Calculated properties

At the r2SCAN+rVV10 with HSE06 band edges level, the CdI₂/HfS₃ vdW heterojunction shows a conduction band offset (CdI₂ relative to HfS₃) of 1.09 eV.